Task: estimate the DFT (r2SCAN) result for tetragonal Zr₈NiRuGa₂ (P422).
Answer: elastic stiffness constant C44 15.47 GPa, Poisson's ratio (Voigt–Reuss–Hill average) 0.409, v_L (polycrystal) 4.490 km s⁻¹, isotropic aggregate V_S 1.758 km s⁻¹ and Θ_D (elastic) 219.1 K

Task: estimate the DFT (r2SCAN) result for trigonal BaSr₂HfSn₂O₉ (P3m1).
Answer: effective mass of electrons 0.32 m_0

Task: estimate the DFT (r2SCAN) result for the (110) surface of Na6(BO4)(BO3) (Pc).
Answer: surface formation energy 0.5 J/m2

Q: What does r²SCAN+rVV10 and r²SCAN give for monoclinic CdZn₂Se₃ (Cc)?
A: The maximum thickness-shear-mode (TSM) coupling coefficient k² is 0.6 %, the largest effective e_31 of a substrate-clamped film is 0.14 C m⁻² and the largest energy harvesting figure of merit e_31,f²/ε is 0.2 GPa.

Q: What does DFT (r2SCAN) give for tetragonal MoNiPt₆ (P4/mmm)?
A: The magnitude of m_s(Mo) with SOC is 0.23 μB, the magnitude of m_s(Ni) with SOC is 1.01 μB and the total spin magnetic moment with spin-orbit coupling is 0.26 μB per formula unit.

Task: estimate the DFT (r2SCAN) result for orthorhombic Rb₃PO₄ (trirubidium phosphate) (Pnma).
Answer: b-axis hole effective mass 7.6 m_0

Task: estimate the r²SCAN+rVV10 result for the lead metaantimonate (10-12) (P-31m)/gallium nitride (11-20) (P6₃mc) interface.
Answer: interfacial work of separation 1.51 J/m2, shortest film–substrate distance 1.94 Å and interface dipole barrier -0.62 eV

Task: estimate the r²SCAN+rVV10 result for CsAl(NH2)4 (P4/n).
Answer: Cs root mean square displacement (1D RMSD) at 0 K 0.051 Å, Al root mean square displacement (1D RMSD) at 0 K 0.056 Å, N root mean square displacement (1D RMSD) at 0 K 0.081 Å and H root mean square displacement (1D RMSD) at 0 K 0.151 Å

Task: estimate the DFT (r2SCAN) result for tetragonal MgRhPtSn (I-4m2).
Answer: real part ε_1 of the complex permittivity for 633 nm light -0.50 and imaginary permittivity ε″ at 633 nm 12

Q: What does DFT (r2SCAN) give for La3Co7B2 (C2/m)?
A: The total magnetic moment per atom is 0.3 μB per atom.

Q: What does DFT (r2SCAN) give for cubic Sc₃Zn₃C (Fd-3m)?
A: The Im ε_inter at ħω = 0.5 eV is 55, the Im ε_inter at ħω = 0.75 eV is 41, the Im ε_inter at ħω = 1 eV is 34, the Im ε_inter at ħω = 1.25 eV is 25, the Im ε_inter at ħω = 1.5 eV is 23 and the Im ε_inter at ħω = 2 eV is 16.

Task: estimate the hybrid DFT (HSE06) result for a Ca–Ge defect pair (Ca_Y–Ge_Y) in C-type yttria (remark: some electrons of Ca_Y–Ge_Y(-3) may be the host's own; some electrons of Ge_Y(-2) may be the host's own).
Answer: binding energy of the complex (Ca_Y′ + Ge_Y′′ ⇌ (Ca_Y–Ge_Y)′′′, isolated defects minus complex) -0.37 eV